Within PBEsol, rhombohedral NaPd3HgS2 (space group R-3m) is found to have a ρel-ph (T = 300 K, lowest-resistivity direction) of 7.45 uOhm cm and a ratio of the largest to the smallest principal resistivity of 14.18. cubic ScNiGa3 (space group Pm-3m) was studied in r2SCAN, where its net magnetic moment μ equals 0.00 μB/atom. In experiments on HfC (Fm-3m), the formation enthalpy is -225.9 kJ/mol (cubic, 298 K). Within PBEsol, rock-salt HfC (space group Fm-3m) is found to have a formation energy of -1.01 eV/atom. Within PBE, cubic thallous chloride (space group Fm-3m) (+2.25% uniaxial deformation along [001], cell otherwise fixed) is found to have a strain-induced change in total energy of 1.640 meV per atom and a uniaxial stress σ (positive in tension) of 0.712 GPa. trigonal ZrBe2H2 (space group P-3m1) was studied in r2SCAN, where its V/N equals 8.4 Å³/atom. Within PBEsol, tetragonal LiPtAuIn4 (space group P4/mmm) is found to have a 300 K nanowire resistivity for a square cross section 8 nm on a side of 24.0 uOhm cm. tetragonal NbWSi4 (space group P4/mmm) was studied in PBEsol, where its ρλ along the c-axis equals 55.33 10⁻¹⁶ Ω m², its Hill-averaged Poisson ratio equals 0.178, its aggregate compressional wave velocity VP equals 7.472 km s⁻¹, its isotropic aggregate VS equals 4.676 km s⁻¹ and its Debye temperature ΘD from the average sound velocity equals 638.1 K. O-form phosphorus(V) oxide was studied in r2SCAN, where its ε∞ equals 2.48. 1T-nickel ditelluride was studied in r2SCAN, where its electrical resistivity due to phonon scattering at 300 K in the direction of highest conductivity, calculated with r²SCAN equals 25.38 uOhm cm, its resistivity anisotropy ρ_max/ρ_min (r2SCAN) equals 1.08, its Ziman resistivity ρe-ph at T = 77 K (r²SCAN) equals 5.21 uOhm cm, its temperature coefficient of the phonon-limited resistivity at 300 K in r2SCAN equals 0.347 % per K, its electron transport lifetime τtr at 300 K (Drude model, r2SCAN) equals 8.5 fs and its r2SCAN plasma frequency equals 4.69 eV. Within PBEsol, B2 PdCu (space group Pm-3m) (+1.5% biaxial strain in the (110) plane) is found to have an electron-phonon coupling strength λ of 0.130 and an electronic mean free path at T = 300 K of 26.05 nm. In experiments on AgCl (cubic, Fm-3m), the formation enthalpy is -0.6581 eV/atom (298 K). trigonal silver(I) chloride (space group P3m1) was studied in r2SCAN, where its formation energy equals -0.60 eV/atom. cubic FrMgF3 (space group Pm-3m) was studied in HSE06, of the electrons alone, at long wavelengths, where its birefringence δ equals 0.000 and its real part of the refractive index equals 1.570. Within r2SCAN, dolomite CaMgC2O6 (space group R-3) ((0001) plane strained biaxially by -1%) (remark: doubtful) is found to have a hole effective mass (harmonic mean over directions) of 4.086 m_e. Within r2SCAN, Rb2KNa3As2 (space group Pn-3m) is found to have a D_calc of 3.14 g cm⁻³, an energy relative to competing phases of 60 meV per atom and an atomisation energy per atom of 1.85 eV/atom. Within vdW-DF-cx, trigonal Si2O3Cl2 (space group P321) is found to have an exfoliation energy (E_exf) of 7.2 meV Å⁻². monoclinic SnPbSi2O8 (space group Pm) was studied in PBEsol, where its hole effective mass (harmonic mean over directions) equals 2.757 m_e. cubic PbPdO3 (space group Fd-3m) was studied in PBEsol, where its D_calc equals 8.97 g cm⁻³ and its Fermi-level density of states equals 0.56 per eV per atom. triclinic PI5Cl3 (space group P-1) was studied in r2SCAN+D4, where its D_calc equals 3.51 g cm⁻³. trigonal YScInN3 (space group P3m1) was studied in LDA (remark: doubtful: it includes the strain energy of another functional's geometry), where its formation energy equals -1.65 eV/atom. Within r2SCAN, tetragonal TaGa3 (space group I4/mmm) (fixed TaAl3 cell) is found to have a bulk modulus of 138 GPa. PbFCl-type EuIF was studied in r2SCAN+rVV10, where its D_calc equals 6.40 g cm⁻³, its energy relative to competing phases equals -72 meV per atom and its atomisation energy per atom equals 4.65 eV/atom. The Sc_Hf defect in orthorhombic strontium hafnium oxide (space group Pnma) (1 of 8 replaced) was studied in r2SCAN, where its net spin magnetisation per cell equals 0.996 μ_B and its largest single-site spin moment (m_max) equals 0.093 μ_B. Within r2SCAN+rVV10, TaMoSe4 (space group Pm) is found to have a net magnetic moment μ of 0.00 μB/atom. Within r2SCAN, rhombohedral LiReN2 (space group R3m) is found to have a V/N of 9.2 Å³/atom. B2 MgLa (uniaxial [001] strain of -2%) was studied in r2SCAN, where its D(E) averaged from about 0.2 eV below to about 0.2 eV above EF equals 1.006 states/eV per atom, its mean Fermi speed equals 3.530 10⁵ m/s, its polarization-averaged intraband plasma energy equals 3.649 eV, its free-carrier plasma energy in the ab plane equals 3.709 eV, its c-axis Drude plasma frequency equals 3.527 eV and its ⟨ρλ⟩ (orientational average) equals 15.25 10⁻¹⁶ Ω m². Within HSE06, Pb3O2(SO4) (space group P21/m) is found to have a calculated minimum direct energy gap of 3.94 eV. Experimentally, unstrained ZnO (zinc blende, F-43m) has a band gap of 3.27 eV. B3 zinc(II) oxide (uniaxial [110] strain of +2.4%) was studied in HSE06@PBE, where its calculated band-gap energy equals 2.39 eV. Experiment gives unstrained TiN (Fm-3m) a plasma energy of 7 eV. Within RPBE, rock-salt titanium mononitride (uniaxial [111] strain of -2%) is found to have a D(E) averaged from about 0.2 eV below to about 0.2 eV above EF of 0.439 states/eV per atom, a mean Fermi speed of 6.768 10⁵ m/s, a polarization-averaged intraband plasma energy of 7.540 eV, a free-carrier plasma energy in the ab plane of 7.472 eV, a c-axis Drude plasma frequency of 7.676 eV and a ⟨ρλ⟩ (orientational average) of 6.133 10⁻¹⁶ Ω m². Within PBE, tetragonal GdUO4 (space group I41/amd) is found to have a maximum local magnetic moment of 6.81 μ_B, a magnetization of 0.89 T, a magnitude of the spin polarisation of the Fermi-level density of states of 100 % and an energy gain of the FM state over the most stable alternative spin configuration of -4 meV per magnetic atom. A 2D sheet of ordered InSe0.5S0.5 was studied in LDA (remark: doubtful), where its EA equals 4.95 eV. Within derived from perturbation theory for the dielectric response (r2SCAN), tetragonal Ba2ZrSe4 (space group I4/mmm) is found to have a maximum principal refractive index n_max of 2.84 and a maximum principal value of the zirconium Born effective charge tensor of 8.52 e. Within r2SCAN, Cu3Co3O8 (space group C2221) is found to have an energy gain of noncollinear order over the lowest collinear state of 0.0 meV per magnetic atom, a noncollinear stabilization energy with the crystal structure held fixed of 0.0 meV per magnetic atom, an E(lowest coplanar or collinear) − E(noncoplanar) of 0.0 meV per magnetic atom, a stabilization energy of the most stable spin configuration found, collinear or not, relative to the trial's own configuration of 0.0 meV per magnetic atom, a net magnetisation per magnetic atom with non-collinear spins allowed of 0.00 μ_B and a magnetization allowing for noncollinear spins of 0.00 T.